At the r2SCAN+rVV10 level, La2FeRhTe6 [No. 63] shows a calculated E_gap of 0.00 eV.
At the HSE06 level, Ag5Sn3 [No. 12] shows a volume of 20.8 A^3/atom.